[DFT (r2SCAN)] CoGa4Y [No. 51]: interband ε_2 at 3 eV = 21, interband ε_2 at 5 eV = 10
[r²SCAN+rVV10] ClPRa2 [No. 166]: formation energy = -1.85 eV/atom
[rVV10] Br6MgV2 [No. 12] (remark: not the ground state): total magnetic moment per atom = 0.67 μ_B/atom
[Boltzmann equation in the hybrid HSE06] Be6O8Si [No. 111], temperature: 300: average κ_L at room temperature (HSE06, BTE) = 103.99 W/m-K, κ_L along the lowest-κ direction at room temperature (HSE06, BTE) = 101.59 W/m-K, κ_ph anisotropy ratio (max/min, 300 K, HSE06-BTE) = 1.07, mean frequency-normalised phonon linewidth at room temperature from HSE06 Boltzmann transport = 0.25 %, κ_C/(κ_P + κ_C) at room temperature (phonon BTE, HSE06) = 0.44 %
[Boltzmann equation in r²SCAN+rVV10] Se2SrTl2 [No. 166], temperature: 300: r²SCAN+rVV10 κ_l,avg at room temperature = 1.26 W/m-K, minimum principal component of κ_ph(300 K) from the BTE at the r²SCAN level = 0.98 W/m-K, lattice thermal conductivity anisotropy ratio κ_max/κ_min at room temperature (BTE, r2SCAN) = 1.41, average phonon broadening relative to mode frequency at room temperature from the BTE with the r2SCAN functional = 3.60 %, Wigner coherence term as a fraction of the total lattice thermal conductivity at room temperature (r2SCAN, Boltzmann transport) = 10.00 %
[PET-OMat-S (machine-learned potential)] Cl6InLuTl2 [No. 146]: G_VRH = 4.07 GPa, polycrystalline Young's modulus (Hill) = 11.16 GPa, elastic modulus C11 = 24.63 GPa, elastic modulus C12 = 17.23 GPa, elastic modulus C13 = 11.87 GPa, elastic modulus C33 = 13.14 GPa
[r²SCAN+rVV10] O4PbPt [No. 65], keeping the SnPtO4 lattice: electronic density of states near the Fermi level (within about 0.2 eV) = 0.101 states/eV per atom
[MS2] Nb3Rh [No. 225]: electronic density of states near the Fermi level (within about 0.2 eV) = 0.611 states/eV per atom, Fermi velocity averaged over the Fermi surface = 3.763 10⁵ m/s
[DFT (r2SCAN)] CuIrRhTa [No. 216]: bulk modulus = 266 GPa
[SevenNet-0 (machine-learned potential)] MnNiO2 [No. 65], under 8 GPa pressure: min. optical phonon freq. at Γ (imag. as negative) = -126.5 cm^-1
[DFT (r2SCAN)] Y4AgAl12 [Im-3m]: V_zz(Y) = 4.83 ×10²¹ V/m², EFG asymmetry (Y) = 0.00, V_zz(Ag) = 0.00 ×10²¹ V/m²
[DFT (r2SCAN)] Zn2Sc2O5 [R3m], at 600 K: 50% thermal conductivity accumulation frequency = 81 cm^-1, 90% thermal conductivity accumulation frequency = 242 cm^-1
[r²SCAN+rVV10 with HSE06 band edges] AlInMgTe4 [No. 82], In-on-Al antisite (InAl), defect formation energy minimized over growth conditions: defect formation energy E^f for a mid-gap Fermi level = 0.02 eV
[DFT (r2SCAN)] Ir2RhSn3Y3 [No. 189]: Y 4d contribution to N(E_F) in states per eV per Y atom = 0.49, Rh 4d contribution to N(E_F) in states per eV per Rh atom = 0.40, Ir 5d contribution to N(E_F) in states per eV per Ir atom = 0.45, Sn 5s contribution to N(E_F) in states per eV per Sn atom = 0.014, Sn 5p contribution to N(E_F) in states per eV per Sn atom = 0.44
[r²SCAN+U] BiCu3F12Rb2 [No. 12]: E_hull = 30 meV atom⁻¹, theoretical density = 4.90 g/cc, spin-orbit-corrected formation energy per atom = -2.237 eV/atom
[r²SCAN+SOC] N3WY [No. 12]: spin splitting of the valence band = 0.00 meV, coefficient α of the SOC-induced valence-band spin splitting = 0.00 eV Å, CB spin splitting = 0.00 meV, CB spin-splitting coefficient α = 0.00 eV Å